Simulation summary

BaSrTi₂O₆ (space group Pmm2) by LDA → unit-cell volume 119.3 Å³, number of atoms in the cell 10
TaNiPd (space group Pmmn) by PET-OMat-S (machine-learned potential) → unit cell volume (Z = 4) 176.3 Å³
In₂Ga₃PSb₄ (space group R3m) by GGA-PBEsol → cell volume V (hexagonal axes) 875.2 Å³, number of atoms in the cell 30
alpha-GeTe by PET-OMAD-S (machine-learned potential) → volume of the unit cell (hexagonal axes, 6 atoms) 156.5 Å³
rock-salt NaCl (space group Fm-3m) by r²SCAN → volume of the conventional unit cell 175.6 Å³, number of formula units Z 4
BiPSe4 (space group Cmcm) by PBE+D3 → volume of the conventional unit cell 709.9 Å³, number of atoms in the cell 24
PdRe₂O₈ (space group P4̄) by vdW-DF3-opt2 → cell volume V (Z = 1) 186.3 Å³, volume per atom 16.94 Å³
WMoN₂ (space group P6₃/mmc) by rSCAN → conventional cell volume 79.96 Å³, number of formula units Z 2